1. MoO₃/PdSe₂ vdW heterojunction: HSE06 with r2SCAN's spin-orbit shift (remark: unreliable, as it has next to no gap) calculated bandgap of PdSe₂ 2.25 eV, calculated bandgap of MoO₃ 3.04 eV
2. CoPtNi₂ [I4̄m2]: rev-vdW-DF2 magnetic moment per atom 0.8 μB/atom
3. NaRb₂TlI₆ [R3̄]: r2SCAN (remark: without LO-TO splitting) highest-frequency Γ mode without LO–TO splitting 136 cm⁻¹
4. TiMoNi6 [Pmm2]: r2SCAN plasma frequency ωp 3.19 eV, RMS Fermi velocity 2.46 ×10⁵ m/s, ρλ 13.5 ×10⁻¹⁶ Ω m², smallest principal plasma frequency 2.64 eV, maximum plasma frequency 3.68 eV, best-axis ρλ 10.1 ×10⁻¹⁶ Ω m²
5. MgGeN2 [Cm], O on N's site, site 2a at 0.44 0 0.8: HSE06 (+/0) level relative to the valence band maximum 2.72 eV, (+/0) level's depth below the conduction band minimum 0.04 eV
6. CrS (chromium(II) sulfide) [P6₃/mmc], same cell size and shape as CrSe: PBEsol+DMFT largest local d moment surviving at long times in the paramagnet 3.902 Bohr magnetons, largest instantaneous d-shell moment m_inst 4.042 Bohr magnetons
7. Y2MnNi3As4 [P-4m2]: r2SCAN mean atoms-in-molecules (AIM) basin volume for Y 15.3 Å^3, mean atoms-in-molecules (AIM) basin volume for Mn 12.8 Å^3, mean atoms-in-molecules (AIM) basin volume for Ni 13.6 Å^3, mean atoms-in-molecules (AIM) basin volume for As 20.2 Å^3
8. TaVB [Pnma]: r2SCAN volume-specific absorption cross-section σ_abs/V of a small sphere in H₂O (400–700 nm) 12 μm²/μm³, volume-specific absorption cross-section σ_abs/V of a small sphere in H₂O (700–1350 nm) 4.7 μm²/μm³
9. Ba2Zr7O16 [R-3], electrons: r2SCAN + spin-orbit coupling peak thermoelectric power factor per relaxation time at 300 K 9.9 ×10¹⁰ W/(m K² s), peak thermoelectric power factor per relaxation time at 600 K 12 ×10¹⁰ W/(m K² s), peak thermoelectric power factor per relaxation time at 900 K 14 ×10¹⁰ W/(m K² s)
10. Ag₄(SO₄)Te [P2₁3], nitrogen substituting for oxygen: r2SCAN, against HSE06's band edges donor CTL below the CB minimum 1.26 eV, distance of the deepest charge transition level from the closer band edge 0.55 eV, EA − EV of the dopant 1.28 eV
11. In₂CrTiF₈ [P1̄]: r2SCAN+U+rVV10 vibrational Helmholtz energy A_vib at 50 K 46 meV/atom, vibrational Helmholtz energy A_vib at 100 K 43 meV/atom, vibrational Helmholtz energy A_vib at 200 K 27 meV/atom, vibrational Helmholtz energy A_vib at 298 K 2 meV/atom, vibrational Helmholtz energy A_vib at 600 K -115 meV/atom, vibrational Helmholtz energy A_vib at 1000 K -327 meV/atom
12. CaCr₂O₄ (calcium chromite) [Pmmn], T = 300 K: r2SCAN+U phonon thermal conductivity 19 W m⁻¹ K⁻¹, κ_lat without phonon-isotope scattering 20 W m⁻¹ K⁻¹, phonon thermal conductivity κph in grains of size 100 nm 11 W m⁻¹ K⁻¹, lattice component of thermal diffusivity 7.4 mm²/s, constant-volume heat capacity 2.61 MJ/(m³ K), heat-capacity-weighted anharmonic linewidth-to-frequency ratio in percent 0.73